1. Ho3 O3 Sb1 (space group No. 12): r2SCAN centre of the most intense infrared absorption band 364 cm-1, intensity of the strongest IR band 1824 km/mol, total IR intensity 7069 km/mol, max. polar LO freq. 590 cm-1